Simulation summary

GaMn3O6 [Ia-3]; a learned potential, on a structure that the potential relaxed and DFT didn't; MLIP-relaxed volume (no DFT relaxation): 10.23 Å3/atom; energy of formation ΔEf from a machine-learned interatomic potential at the geometry optimized with that potential rather than DFT: -2.104 eV per atom; ΔE_MLIP vs. competing phases (MLIP-relaxed, not DFT-relaxed): -2 meV per atom
Cd2HgAs2 [P4_2/nmc]; a learned potential, on a structure that the potential relaxed and DFT didn't; MLIP-relaxed volume (no DFT relaxation): 25.17 Å3/atom; energy of formation ΔEf from a machine-learned interatomic potential at the geometry optimized with that potential rather than DFT: -0.001 eV per atom; ΔE_MLIP vs. competing phases (MLIP-relaxed, not DFT-relaxed): 96 meV per atom
Bi2Ti2O7 [I41md]; a learned potential, on a structure that the potential relaxed and DFT didn't; MLIP-relaxed volume (no DFT relaxation): 12.69 Å3/atom; energy of formation ΔEf from a machine-learned interatomic potential at the geometry optimized with that potential rather than DFT: -2.320 eV per atom; ΔE_MLIP vs. competing phases (MLIP-relaxed, not DFT-relaxed): 39 meV per atom
NbGe [Cmcm]; a learned potential, on a structure that the potential relaxed and DFT didn't; MLIP-relaxed volume (no DFT relaxation): 16.48 Å3/atom; energy of formation ΔEf from a machine-learned interatomic potential at the geometry optimized with that potential rather than DFT: -0.293 eV per atom; ΔE_MLIP vs. competing phases (MLIP-relaxed, not DFT-relaxed): 198 meV per atom
SrCa2O4 [I4/mmm]; a learned potential, on a structure that the potential relaxed and DFT didn't; MLIP-relaxed volume (no DFT relaxation): 13.99 Å3/atom; energy of formation ΔEf from a machine-learned interatomic potential at the geometry optimized with that potential rather than DFT: -2.763 eV per atom; ΔE_MLIP vs. competing phases (MLIP-relaxed, not DFT-relaxed): 70 meV per atom